Simulation summary

Task: estimate the diffusion Monte Carlo on cohesion (with LDA's fixed nodes, against r²SCAN+rVV10) result for SiTeS (C2/m, no. 12).
Answer: correction by diffusion Monte Carlo to the cohesive energy -0.09 eV per atom

Task: estimate the diffusion Monte Carlo on cohesion (with LDA's fixed nodes, against r²SCAN) result for α-quartz BeF2 (P3121).
Answer: correction by diffusion Monte Carlo to the cohesive energy -0.08 eV per atom

Task: estimate the diffusion Monte Carlo on cohesion (with LDA's fixed nodes, against r²SCAN+rVV10) result for orthorhombic silicon diselenide.
Answer: correction by diffusion Monte Carlo to the cohesive energy -0.11 eV per atom